Computed values

MgTiNb (space group Cmme)
functional: DFT-r2SCAN
energy above the ground-state hull: 46 meV atom⁻¹
cohesive energy: 4.23 eV atom⁻¹
total DOS at the Fermi energy: 0.88 per eV per atom
unrenormalized Sommerfeld coefficient γ_0: 6.21 mJ/(mol K²)
crystal density: 4.82 g/cm^3

TlBa2Cu2AmO7 (space group Pmm2, no. 25)
functional: r2SCAN+U
energy above the ground-state hull: 30 meV atom⁻¹
total DOS at the Fermi energy: 0.11 per eV per atom
unrenormalized Sommerfeld coefficient γ_0: 3.2 mJ/(mol K²)
crystal density: 8.35 g/cm^3
E_form (SOC): -2.043 eV atom⁻¹

La2Cu4InAl3 (space group P-4m2)
functional: DFT-r2SCAN
energy above the ground-state hull: 68 meV atom⁻¹
cohesive energy: 4.05 eV atom⁻¹
total DOS at the Fermi energy: 0.67 per eV per atom
unrenormalized Sommerfeld coefficient γ_0: 15.8 mJ/(mol K²)
crystal density: 6.22 g/cm^3

amorphous Hf0.61Ta0.39O2.195
functional: r2SCAN+rVV10
remark: a learned potential made the glass
vibrational entropy at 300 K: 2.43 k_B per atom
zero-point energy (ZPE): 69.8 meV atom⁻¹

WMoCr (space group Amm2, no. 38)
functional: DFT-r2SCAN
energy above the ground-state hull: 152 meV atom⁻¹
cohesive energy: 5.55 eV atom⁻¹
total DOS at the Fermi energy: 0.44 per eV per atom
unrenormalized Sommerfeld coefficient γ_0: 3.15 mJ/(mol K²)
crystal density: 12.71 g/cm^3
E_form (SOC): 0.154 eV atom⁻¹

DyReB4 (space group Pbam, no. 55)
functional: DFT-r2SCAN
remark: 4f levels left out
energy above the ground-state hull: 0.0 meV atom⁻¹
total DOS at the Fermi energy: 0.25 per eV per atom
unrenormalized Sommerfeld coefficient γ_0: 3.60 mJ/(mol K²)
crystal density: 10.52 g/cm^3
E_form (SOC): -0.647 eV atom⁻¹

ordered La3IrSe1.5S0.5 (space group C2/m, no. 12)
functional: r2SCAN+rVV10
energy above the ground-state hull: 5 meV atom⁻¹
cohesive energy: 6.11 eV atom⁻¹
total DOS at the Fermi energy: 0.57 per eV per atom
unrenormalized Sommerfeld coefficient γ_0: 7.98 mJ/(mol K²)
crystal density: 7.46 g/cm^3
E_form (SOC): -1.789 eV atom⁻¹

PrCuO3 (space group R-3c, no. 167)
functional: PBEsol+DMFT
γ_el: 4.235 mJ/(mol K²)

Y2Au3InAl4 (space group P-4m2, no. 115)
functional: DFT-r2SCAN
energy above the ground-state hull: 21 meV atom⁻¹
cohesive energy: 4.23 eV atom⁻¹
total DOS at the Fermi energy: 0.31 per eV per atom
unrenormalized Sommerfeld coefficient γ_0: 7.4 mJ/(mol K²)
crystal density: 8.23 g/cm^3
E_form (SOC): -0.734 eV atom⁻¹

Cu2CTe3 (space group P21/m, no. 11)
functional: PET-MAD, harmonic, at constant volume, on a structure that the potential relaxed and DFT didn't
harmonic heat capacity at 298 K by a learned potential: 130.2 J/(mol K)

orthorhombic Ca2Si (space group Pnma)
functional: r2SCAN, quasi-harmonic to first order, at constant pressure, with the electrons' part, if any
r2SCAN-calculated heat capacity Cp at 300 K: 71.4 J/(mol K)

Ca4InSi (space group C2/c, no. 15)
functional: DFT-r2SCAN
energy above the ground-state hull: 56 meV atom⁻¹
cohesive energy: 3.02 eV atom⁻¹
total DOS at the Fermi energy: 0.17 per eV per atom
unrenormalized Sommerfeld coefficient γ_0: 2.34 mJ/(mol K²)
crystal density: 2.71 g/cm^3

LaZr4Zn5 (space group P4/mmm, no. 123)
functional: DFT-r2SCAN
energy above the ground-state hull: 28 meV atom⁻¹
cohesive energy: 3.70 eV atom⁻¹
total DOS at the Fermi energy: 0.47 per eV per atom
unrenormalized Sommerfeld coefficient γ_0: 11.0 mJ/(mol K²)
crystal density: 7.00 g/cm^3

Sc2ZrSn (space group P4/mmm, no. 123)
functional: DFT-r2SCAN
energy above the ground-state hull: 86 meV atom⁻¹
cohesive energy: 4.67 eV atom⁻¹
total DOS at the Fermi energy: 0.85 per eV per atom
unrenormalized Sommerfeld coefficient γ_0: 8.00 mJ/(mol K²)
crystal density: 5.47 g/cm^3
E_form (SOC): -0.423 eV atom⁻¹

Heusler TiCo2Al (space group Fm-3m), +2% uniaxial strain along [110]
functional: PBEsol+DMFT
γ_el: 18.808 mJ/(mol K²)

amorphous Co0.62Fe0.19Si0.05B0.14
functional: DFT-r2SCAN
remark: a learned potential made the glass
vibrational entropy at 300 K: 3.16 k_B per atom
zero-point energy (ZPE): 45.4 meV atom⁻¹